DFT results

[SevenNet-l3i5 (machine-learned potential)] Ba2NiB2O6 [C2/m]: volume of the unit cell (Z = 2) = 288.6 Å³, volume per atom = 13.12 Å³